Computed values

NbPd8 (space group I4/mmm) / SevenNet-l3i5 (machine-learned potential) / unit cell volume (Z = 2) 281.6 Å³ / volume per atom 15.64 Å³
Cs2SeF2Br2Cl2 (space group Fmmm) / PET-MAD-S 1.6 (machine-learned potential) / conventional cell volume (Z = 4) 1094 Å³